Simulation summary

Crystal	Symmetry	Case	Method	Remark	ΔV_atom/V_atom [%]
NbRhNi4	F-43m, cubic	cobalt substitutional on rhodium (Co_Rh), 1 in 4	r²SCAN	doubtful: the cells may be in different spin or electronic states, so their differences needn't come from the stated change	-0.006